compound & symmetry & theory & net magnetic moment [μB/formula unit] \\
\hline
monoclinic KAg$_{2}$VS$_{4}$ & P2 & r2SCAN+rVV10 & 0.00 \\
kieserite-type MnSeO$_{4}$·H$_{2}$O & - & r2SCAN+U & 0.00 \\